Calculated properties

Calculations on Y3Au3Bi4 (space group I-43d) with r2SCAN+rVV10 yield a cell volume V (Z = 4) of 1018 Å³ and a volume per atom of 25.46 Å³.

Calculations on rock-salt HfN (space group Fm-3m) with PW91 yield a unit cell volume (Z = 4) of 93.48 Å³ and a volume per atom of 11.69 Å³.

With HSE06, we obtain for Ni5InSn2 (space group Cmmm) a cell volume V of 223.1 Å³ and a number of formula units Z of 2.

Calculations on BiSbSe2S2 (space group Cmc21) with r2SCAN+rVV10 yield a unit cell volume (24 atoms) of 626.9 Å³ and a volume per atom of 26.12 Å³.

With r2SCAN, we obtain for PdP4 (space group P21/c) a volume of the conventional unit cell of 169.9 Å³ and a number of atoms in the cell of 10.

Calculations on fluorite-type LuH2 (space group Fm-3m) with r2SCAN yield a volume of the unit cell (12 atoms) of 124.4 Å³.

Calculations on RbPt2Se3 (space group R-3m) with Hartree-Fock (remark: doubtful: it relaxed to a cell whose proportions differ from the given one's by over 8%) yield a cell volume V (hexagonal axes) of 1065 Å³ and a number of formula units Z of 6.

With PET-OMAD-S (machine-learned potential), we obtain for In2AlAs3 (space group Cc) a unit cell volume of 630.9 Å³ and a number of atoms in the cell of 24.

Calculations on PtSeO3 (space group P21/m) with HSE06+D3 yield a conventional cell volume of 144.6 Å³, a number of atoms in the cell of 10 and a volume per atom of 14.46 Å³.

With HSE06, we obtain for SrAcAlTiO6 (space group P4/nmm) a unit-cell volume (20 atoms) of 232.0 Å³.

With PBEsol, we obtain for InAl2P2As (space group I-4m2) a unit cell volume (12 atoms) of 273.7 Å³.

Calculations on V7Cu (space group Im-3m) with BEEF-vdW yield a unit-cell volume (16 atoms) of 212.2 Å³ and a volume per atom of 13.26 Å³.

With SevenNet-l3i5 (machine-learned potential), we obtain for Ag4Ta3NbO12 (space group Im-3m) a cell volume of 513.8 Å³, a number of atoms in the cell of 40 and a volume per atom of 12.84 Å³.

With r2SCAN+U+rVV10, we obtain for VCl4 (space group P-1) a cell volume of 558.6 Å³ and a number of atoms in the cell of 20.

With MACE-MPA-0 (machine-learned potential), we obtain for Ta2Nb2Au (space group C2/m) a unit-cell volume (10 atoms) of 180.4 Å³ and a volume per atom of 18.04 Å³.

With r2SCAN+rVV10, we obtain for Li3TaO4 (lithium orthotantalate) (space group I-43m) a volume of the conventional unit cell of 588.2 Å³ and a number of atoms in the cell of 64.